First-principles data

- inverse Heusler Mn₂CoSi: OFR2 (remark: doubtful) total spin moment 3.0 μB per formula unit
- trigonal Ca₂Nb₃W₃O₁₈ in P-3m1: DFT (r2SCAN) (remark: the magnetic order is undecided) net magnetic moment 0.79 μB per formula unit
- tetragonal DyMn₂Si₂ in I4/mmm: DFT (PBEsol) (remark: other calculations of this phase find no net moment) magnetic moment 8.22 μB/formula unit
- orthorhombic Na₃CrO₄ in Pmn2₁: r2SCAN+U (remark: the magnetic order is undecided) net moment per formula unit 1.00 μB